First-principles data

* Mg15Zn4O19 (R-3): HSE06 net moment 0.00 μB/formula unit
* AuCu3-type TmIn3: HSE06 (remark: other calculations of this phase find no net moment) net moment 1.14 μB/formula unit
* Ba2Zn2ClF7 (P2_1/m): r2SCAN total magnetic moment 0.00 μB per formula unit
* SrMnPb2 (P4/nmm): PBEsol net magnetic moment 0.00 μB per formula unit
* Ba2CuCr2F14 (C2/c): r²SCAN+U total magnetic moment 0.00 μB/formula unit
* ZnMnGeO4 (P4_322): r²SCAN+U+rVV10 net magnetic moment per formula unit 0.00 μB
* alpha-TiNI (Pmmn): r2SCAN magnetic moment 0.00 μB per formula unit
* Li6TaNbS8 (F-43m): r2SCAN net moment 0.00 μB per formula unit